Calculations on RuN2 (Pnnm) with r2SCAN yield a unit-cell volume of 53.86 Å³, a number of formula units Z of 2 and a volume per atom of 8.976 Å³.

With r2SCAN, we obtain for Cs$_5$Au$_4$Cl (Immm, no. 71) a unit cell volume of 939.6 Å³ and a number of atoms in the cell of 20.

With LDA, we obtain for tantalum carbide (P$\bar{6}$2m, no. 189) a volume of the unit cell of 70.04 Å³ and a number of atoms in the cell of 6.

With r2SCAN, we obtain for LaYInGa (F$\bar{4}$3m, no. 216) a cell volume V of 429.4 Å³, a number of atoms in the cell of 16 and a volume per atom of 26.84 Å³.

With PET-OMat-S (machine-learned potential), we obtain for Pb$_4$TeS$_3$ (Pm$\bar{3}$m, no. 221) a cell volume V of 235.1 Å³ and a number of formula units Z of 1.

Calculations on CuS2Cl (C2221) with SevenNet-0+D3(BJ) (machine-learned potential) yield a unit cell volume of 346.0 Å³ and a number of atoms in the cell of 16.

With r2SCAN, we obtain for BaInGa2Ge (Imm2) a cell volume of 246.9 Å³ and a number of formula units Z of 2.

Calculations on Sc$_2$Ti$_3$C$_5$ (R$\bar{3}$m, no. 166) with r2SCAN yield a unit cell volume (hexagonal axes, 30 atoms) of 332.4 Å³ and a volume per atom of 11.08 Å³.

Calculations on MnRh$_6$CdIn$_4$ (Cmmm, no. 65) with PET-OMat-S (machine-learned potential) yield a unit cell volume of 394.9 Å³, a number of atoms in the cell of 24 and a volume per atom of 16.45 Å³.

Calculations on Nb4AsP3 (P1) with PBE yield a unit cell volume of 131.2 Å³ and a number of formula units Z of 1.

Calculations on LiRh$_2$Sn (Fm$\bar{3}$m, no. 225) with PBEsol yield a cell volume V of 228.6 Å³ and a number of formula units Z of 4.

With r2SCAN+rVV10, we obtain for Fr$_2$LiVS$_4$ (Fddd, no. 70) a cell volume of 2003 Å³ and a number of formula units Z of 8.